{"formula": "Sr2AuZn", "sg": "P21/m, monoclinic", "xc": "GGA-PBEsol", "electronic DOS in a window of about ±0.2 eV centered on the Fermi energy [states/eV per atom]": 0.649}
{"formula": "Ca2PtPd (110)", "sg": "Fm-3m, cubic", "case": "slab thickness = 7.3 Å", "xc": "BEEF-vdW", "remark": "doubtful", "electronic DOS in a window of about ±0.2 eV centered on the Fermi energy [states/eV per atom]": 0.317}